crystal	space group	functional	result
NbO	Pm-3m	BEEF-vdW	unit-cell volume (Z = 3) 76.45 Å³
stannite Cu$_{2}$CdGeTe$_{4}$	-	r2SCAN	unit-cell volume (16 atoms) 458.6 Å³
GdZnAsO	P4/nmm	r2SCAN	unit-cell volume 140.3 Å³; number of atoms in the cell 8
CaMgBe$_{4}$P$_{4}$	P-3m1	r²SCANh	unit-cell volume (10 atoms) 151.0 Å³
HfMo$_{3}$C$_{2}$N$_{2}$	P-3m1	PBEsol	unit-cell volume 84.16 Å³; number of formula units Z 1; volume per atom 10.52 Å³
C9H5N	P-1	PBEsol+D3	unit-cell volume (Z = 2) 306.3 Å³; volume per atom 10.21 Å³
La$_{3}$Sn$_{2}$N$_{3}$O$_{4}$	Immm	RPBE	unit-cell volume (Z = 2) 373.2 Å³
Sn3PbO4	I4mm	PBE+D3(BJ)	unit-cell volume (Z = 2) 291.4 Å³; volume per atom 18.21 Å³
In$_{3}$AlSe$_{4}$	I-42m	r²SCAN+rVV10	unit-cell volume 423.5 Å³; number of formula units Z 2
Ag5Sn	C2	AM05	unit-cell volume 211.1 Å³; number of formula units Z 2; volume per atom 17.59 Å³
Ag$_{4}$S$_{3}$	R-3m	PBEsol	unit-cell volume (hexagonal axes, Z = 3) 377.2 Å³; volume per atom 17.96 Å³
HfPd$_{8}$	I4/mmm	HSE06	unit-cell volume (18 atoms) 276.7 Å³; volume per atom 15.37 Å³
Y$_{4}$GeBi$_{2}$	I-42d	r²SCAN+rVV10	unit-cell volume (28 atoms) 775.9 Å³
Hf5C4O	Immm	HISS	unit-cell volume 245.9 Å³; number of formula units Z 2
Ni$_{5}$S$_{8}$	C2/m	PET-OMat-S (machine-learned potential)	unit-cell volume (26 atoms) 397.0 Å³
Ag3SCl2	Immm	vdW-DF-cx	unit-cell volume (Z = 2) 236.1 Å³